First-principles data

r2SCAN gives tetragonal Ca<sub>2</sub>Ni<sub>3</sub>PdSn<sub>4</sub> [P-4m2] a magnitude of e²qQ/h at the Pd site of 59.4 MHz and a highest Pd NQR frequency of 17.8 MHz.

HSE06 predicts that monoclinic La<sub>4</sub>PdO<sub>7</sub> [C2/m] (-4.5% strain applied along the [100] axis) has a computed band gap E<sub>g</sub> of 2.13 eV.

r²SCAN+U gives triclinic Ca<sub>2</sub>CuIrO<sub>6</sub> [P-1] a formation energy relative to the convex hull of 0.0 meV atom⁻¹, a density ρ of 6.21 g/cc and a ΔE<sub>f</sub> with SOC of -1.922 eV atom⁻¹.

r2SCAN predicts that MgZrPd4Zn2 [P4/mmm] has an electric field gradient (EFG) V<sub>zz</sub> at magnesium nuclei of 0.22 ×10²¹ V/m², a η<sub>Q</sub>(Mg) of 0.00, a magnitude of e²qQ/h at the Mg site of 1.08 MHz, a highest Mg NQR frequency of 0.324 MHz, an electric field gradient (EFG) V<sub>zz</sub> at zirconium nuclei of 3.43 ×10²¹ V/m² and a η<sub>Q</sub>(Zr) of 0.00.